tetragonal TmAgTe₂ by r²SCAN+rVV10 -> unit-cell volume (Z = 2) 226.6 Å³
MnNbZn₆ in P4/mmm, No. 123 by HSE12s (remark: doubtful) -> unit-cell volume (Z = 1) 123.4 Å³
HfTa₂NbC₄ in Cm, No. 8 by DFT-r2SCAN -> unit-cell volume 183.2 Å³, number of atoms in the cell 16
Sn₂S₃ in C2/m, No. 12 by rVV10 (remark: doubtful: it relaxed to a cell whose proportions differ from the given one's by over 8%) -> unit-cell volume (10 atoms) 239.8 Å³, volume per atom 23.98 Å³
CdZn2TeSe2 in Cc by r²SCAN+rVV10 -> unit-cell volume 627.1 Å³, number of formula units Z 4
NaCl-type HfC by optB88-vdW -> unit-cell volume (Z = 4) 100.0 Å³
PbAl₂HfO₆ in R32, No. 155 by PET-OMAD-S (machine-learned potential) -> unit-cell volume (hexagonal axes, Z = 3) 312.1 Å³
Ni₃Sn₄ in C2/m, No. 12 by PET-OMat-S (machine-learned potential) -> unit-cell volume (Z = 2) 254.8 Å³